r²SCAN+SOC gives hole carriers in ordered ZnSn0.5Ge0.5As2 (I-4) (remark: The undoped crystal's own electrons and holes change the coefficient by 10 μV/K or more up to 10¹⁸ per cm³ at 600 K and up to 10¹⁹ at 900 K, and the second set's often at heavier doping and lower temperature too. Those values, of which some even have their sign reversed, hang on the gap, and on giving electrons and holes the same relaxation time. r2SCAN usually makes a gap too narrow. HSE06 gives these bands a gap of 0.82 eV) a thermopower at room temperature for a doping level of 1e+18 cm⁻³ of 435 μV K⁻¹, a thermopower at room temperature for a doping level of 1e+19 cm⁻³ of 245 μV K⁻¹, a thermopower at room temperature for a doping level of 1e+20 cm⁻³ of 101 μV K⁻¹ and a thermopower at room temperature for a doping level of 1e+21 cm⁻³ of 40 μV K⁻¹.

r²SCAN predicts that Y2Cu(SO4)2(TeO3)2 (P-1) has an average Y Bader charge of 2.35 e, an average Cu Bader charge of 1.25 e, an average Te Bader charge of 2.43 e, an average S Bader charge of 4.09 e and an average O Bader charge of -1.36 e.

r²SCAN+U predicts that GaCrO3 (C2/c) has a formation energy relative to the convex hull of 1 meV per atom and a ρ of 5.35 g cm⁻³.

r²SCAN+rVV10 shifted to the HSE06 gap gives PbIn2SnCl6 (R3) a direct absorption onset at α = 1 μm⁻¹ of 3.57 eV, a theoretical absorption edge offset above E_g of 0.12 eV, a direct absorption onset at α = 10 μm⁻¹ of 3.66 eV, an α_direct at λ = 589 nm of 0.00 per μm and an ideal solar cell efficiency for a 0.5 μm thick absorber with direct absorption only of 1.0 %.

r²SCAN with HSE06 band edges gives interstitial H (H_i) in scheelite lutetium niobate (growth conditions most conducive to defect formation) a formation energy (E_F = E_g/2) of 0.91 eV.

r²SCAN gives CsBi(CO3)2 (C2/c) a Bi quadrupolar coupling constant C_Q (absolute value) of 258 MHz, a highest-frequency Bi NQR line of 42.9 MHz, a principal EFG component V_zz at the C site of 3.70 ×10²¹ V/m² and an asymmetry parameter η of the C EFG tensor of 0.51.

GGA-PBEsol predicts that Nb6Cu3Ag (Amm2) (-0.75% biaxial strain in the (010) plane) (remark: without LO-TO splitting) has a highest phonon wavenumber at q = 0 (without LO–TO splitting) of 256 cm-1.

r²SCAN with HSE06 band edges predicts that Li substituting for Mg (Li_Mg) in YMgInS4 (Imma) has a N_unpaired (q = +3) of 0.00, a N_unpaired (q = 0) of 1 and a N_unpaired (q = -1) of 0.00.

r²SCAN gives HfCo2Ga3 (P6/mmm) a number of 5d electrons per hafnium atom in filled states of 2.9, a normalized first moment of the occupied Hf 5d projected density of states about E_F of -2.33 eV, a number of 3d electrons per cobalt atom in filled states of 8.0, a normalized first moment of the occupied Co 3d projected density of states about E_F of -1.72 eV, a number of 4s electrons per gallium atom in filled states of 1.0 and a normalized first moment of the occupied Ga 4s projected density of states about E_F of -7.73 eV.

r²SCAN+U predicts that PbNi(SeO3)2 (Pnma) has an electron effective mass along c of 1.2 m_e, a m_e*[010] of 1.5 m_e and an electron effective mass along the a axis of 14 m_e.

GGA-PBEsol gives Hf substituting for Zr (Hf_Zr) in cubic zirconium trialuminide (1/8 substitution) a substitutional energy of 0.4 eV.

r²SCAN+rVV10 predicts that C6H10FNO4 (P-1) has a heat of formation of -0.6 eV per atom.

WC gives ordered Sr0.8Ba0.2S (I4/mmm) a heat of formation of -2.3 eV per atom.

GGA-PBEsol predicts that Y2LuAlS6 (R3) has a heat of formation of -1.8 eV per atom.

r²SCAN gives NbCoOs (Imma) a net magnetization of 0.6 μ_B/atom.

r²SCAN+U+rVV10 predicts that O1-nickel dioxide (at T = 300 K) has a phonon thermal conductivity of 280 W/mK, a k_L (no isotope scattering) of 340 W/mK, a lattice thermal conductivity at a grain size of 100 nm of 96 W/mK, a lattice component of thermal diffusivity of 100 mm²/s, a ρc_v of 2.78 MJ/(m³ K) and a C_v-weighted anharmonic phonon linewidth as % of frequency of 0.17.

r²SCAN+rVV10 predicts that an YOI/ZrS3 van der Waals heterostructure has an E_b of 13.1 meV Å⁻², an interfacial distance of 3.61 Å and an interface dipole (ID) of -0.0222 eV.

HSE gives C6H24I2N4O2 (P21/c) a theoretical band-gap energy of 5.5 eV.

r²SCAN predicts that the 57Fe Mössbauer spectrum of LiSm2FeO6 (R-3) (remark: 4f moments left out) has an isomer shift at Fe nuclei relative to bcc Fe of -0.36 mm/s, a quadrupolar splitting for Fe of 0.08 mm/s, a principal EFG component V_zz at the Fe site of 0.45 ×10²¹ V/m², an asymmetry parameter η of the Fe EFG tensor of 0.16 and a μ_spin in the Fe atomic sphere of 2.39 Bohr magnetons.

HSE predicts that a neutral Ga antisite on the In site (Ga_In) (site 3 of 3) in ordered In0.375Ga0.625Sb (Pmm2) (32-atom host supercell) has a theoretical max. energy gap near E_F of 0.337 eV and a theoretical electronic gap between occupied and empty levels of 0.337 eV.

HSE gives ZrNb3O6 (R-3) a lattice constant a of 8.150 Å and a unit-cell edge length c of 14.51 Å.

r²SCAN gives RbUO3Cl (P21/m) a principal EFG component V_zz at the Rb site of 2.42 ×10²¹ V/m², an asymmetry parameter η of the Rb EFG tensor of 0.82, a Rb quadrupolar coupling constant C_Q (absolute value) of 7.81 MHz, a highest-frequency Rb NQR line of 4.32 MHz, a principal EFG component V_zz at the U site of 61.5 ×10²¹ V/m² and an asymmetry parameter η of the U EFG tensor of 0.89.

the study of adsorption in HSE06+D4 (starting from r²SCAN's structures) predicts that the (10-13) surface of Sc2Hf3N4 (P-3m1) has an oxygen adsorption energy E_ads at the HSE06-D4 level of -3.70 eV.

r²SCAN predicts that KTlMg2F6 (P4/mmm) has a m_h (∥ ab) of 1.0 m_e.